When Ca<sub>2</sub>CrO<sub>3</sub>Br [P4/nmm] is calculated with r2SCAN meta-GGA (remark: not the ground state; doubtful), the electron effective mass is 2.03 m₀.
We ran r²SCAN+U on NaFeF<sub>3</sub> [Cmcm] (temp. 300 K) and found that its wavenumber below which modes carry 50% of the heat in a polycrystal with 100 nm grains is 89 1/cm and its wavenumber below which modes carry 90% of the heat in a polycrystal with 100 nm grains is 296 1/cm.
We ran r2SCAN meta-GGA on Y<sub>3</sub>PdSi<sub>3</sub> [C2/m] and found that its interband ε<sub>2</sub> averaged over 800–2500 nm is 27.
When the (001) surface of GaNbO4 [C2/m] (ending in 2 O over Ga, from the bulk band edges) is calculated with r2SCAN meta-GGA, the VBM depth below vacuum is 7.50 eV.
When Tl2BaPaF8 [I-4m2] is calculated with HSE06 hybrid DFT, the calculated minimum direct band gap is 2.83 eV.
When TmBi2O4Br [P4/mmm] (at 300 K) is calculated with r2SCAN meta-GGA, the v<sub>median</sub> of heat carriers along the axis of largest κ is 2.0 km/s and the median τ of heat-carrying phonons along the κ<sub>max</sub> direction is 15 ps.
We ran HSE06 hybrid DFT on LiVCl<sub>3</sub> [C2/m] and found that its calculated bandgap energy is 4.42 eV.
We ran r²SCAN+rVV10 on PtVTe<sub>2</sub> [P2<sub>1</sub>/c] and found that its Te 5p orbital occupancy per atom is 4.2 and its occupied Te 5p band center relative to the Fermi level is -3.40 eV.